| Crystal | Symmetry | Theory | Softest optical mode frequency at q = 0 (negative if unstable) [cm-1] |
|---|---|---|---|
| Ta-Zr-W compound Ta3ZrW2 | #123 | PET-OMAD-S (machine-learned potential) | 62.90 |
| ordered InAs0.8Sb0.2 | #160 | r2SCAN meta-GGA | 28.84 |